We ran r²SCAN+rVV10 on Cs2RbAlCl6 (space group Fm-3m) (anion: Cl) and found that its energy of hydrolysis to HCl is -0.24 eV per H₂O.
We ran r²SCAN on CsTaCl6 (space group C2/c) (anion: Cl, start: crystal) and found that its energy of hydrolysis to HCl is -0.37 eV per H₂O.
When Rb2GdCl5 (space group Cmcm) is calculated with r²SCAN+rVV10 (remark: the crystal is unstable), the energy of hydrolysis to HCl is 0.10 eV per H₂O.